Crystal & Space group & Method & Net magnetic moment per formula unit [μB] \\
\hline
Y7SnN7 & P4/mmm & r2SCAN meta-GGA & 0.00 \\
Na3Nb3O6(BO3)2 & P31m & r2SCAN meta-GGA & 0.00 \\